First-principles data

Sc5TiIr6 (#71) by DFT-r2SCAN -> hyperbolic bandwidth 0.00 eV, absorptive part ε_2 of the interband dielectric function averaged from 800 to 2500 nm 36